DFT results

Q: What does r2SCAN give for Ac5O4(SeO3)2Cl3 in C2/m?
A: The mean Bader basin volume (Ac) is 22.3 Å³, the mean Bader basin volume (Se) is 15.3 Å³, the mean Bader basin volume (Cl) is 31.9 Å³ and the mean Bader basin volume (O) is 14.7 Å³.